According to r2SCAN+rVV10, harmonic, Be2Hf4GeSiTe2 in Imm2 has a phonon cutoff frequency from r2SCAN of 623 1/cm, a phonon entropy at 298 K calculated with r2SCAN of 298 J/(mol K), a frequency of the most unstable phonon mode from r2SCAN (negative, or 0 if all modes are stable) of 0 1/cm, an RMS displacement of Ge along one axis at 0 K (r2SCAN) of 0.0348 Å, a Ge phonon band center from r2SCAN of 219 1/cm and a germanium mean force constant ⟨F⟩ calculated with r2SCAN of 226 N/m.
According to PET-OMAD-S (machine-learned potential), GaYSi2O7 in C2 has an average linear thermal expansion coefficient at 300 K of 3.020 ppm/K, a macroscopic Grüneisen parameter at 300 K of 0.514, a heat capacity at constant pressure (300 K) of 188.1 J/(mol K) and an entropy S at T = 298.15 K of 179.3 J/(mol K).
At the PBEsol+DMFT at 600 K with a fixed double counting level, GaZnV5Ti in Cmmm (double counting: fixed, bands: pbesol, kelvin: 600) shows a magnetic-ion contribution to the states at the poorer edge of the DMFT gap (0 if there is no gap or a wide band sets it) of 0.00 % and an electronic heat capacity coefficient by DMFT of 51.2 mJ/(mol K²).
According to r2SCAN, Ni2CuTe4 in Fd-3m has an E_hull of 7 meV per atom, an E_coh per atom of 3.37 eV atom⁻¹, a density of states at the Fermi energy of 0.51 per eV per atom, a band value of the electronic specific heat coefficient of 8.40 mJ/(mol K²), a density of 7.28 g cm⁻³ and a ΔEf with SOC of -0.184 eV atom⁻¹.
At the r2SCAN level, MnYbSi in Pnma shows an E_coh per atom of 3.87 eV atom⁻¹, a density of states at the Fermi energy of 0.71 per eV per atom, a band value of the electronic specific heat coefficient of 4.98 mJ/(mol K²), a density of 7.41 g cm⁻³ and a ΔEf with SOC of -0.583 eV atom⁻¹.
In experiments on NbN (cubic, Fm-3m) at ambient pressure, the linear thermal expansion coefficient is 10.1 10⁻⁶/K (293 to 1273 K). In experiments on NbN (fcc, Fm-3m) at ambient pressure, the linear thermal expansion coefficient is 10.1 10⁻⁶/K. In experiments on NbN (phase not stated) at ambient pressure, the heat capacity is 38.99 J/(mol K) (298.15 K). At the PET-OMAD-S (machine-learned potential) level, anti-NiAs-type NbN (external pressure of 10 GPa) shows a minimum optical phonon frequency ω_min at the Γ point (imaginary modes negative) of 198.3 1/cm, an average linear thermal expansion coefficient at 300 K of 5.346 ppm/K, a basal-plane linear expansion coefficient α⊥ at 300 K of 7.333 ppm/K, a CTE ∥ c at 300 K of 1.371 ppm/K, a macroscopic Grüneisen parameter at 300 K of 1.832 and a heat capacity at constant pressure (300 K) of 36.48 J/(mol K).
At the r2SCAN+rVV10 level, Mg2Ba3As4 in C2/m shows an E_hull of 7 meV per atom, an E_coh per atom of 3.72 eV atom⁻¹, a density of states at the Fermi energy of 0.07 per eV per atom, a band value of the electronic specific heat coefficient of 1.44 mJ/(mol K²) and a density of 4.79 g cm⁻³.
According to r2SCAN, GaZnScY in F-43m has an E_hull of 55 meV per atom, an E_coh per atom of 3.65 eV atom⁻¹, a density of states at the Fermi energy of 0.64 per eV per atom, a band value of the electronic specific heat coefficient of 6.00 mJ/(mol K²) and a density of 5.43 g cm⁻³.